We ran BEEF-vdW on Ir<sub>5</sub>Co<sub>3</sub> in P4/mmm (remark: another spin order may be lower) and found that its magnetic moment per formula unit is 4.24 μB. We ran HSE06 on LaMo<sub>5</sub>O<sub>8</sub> in P2<sub>1</sub>/c (remark: the magnetic order is undecided) and found that its magnetic moment is 0.00 μB per formula unit.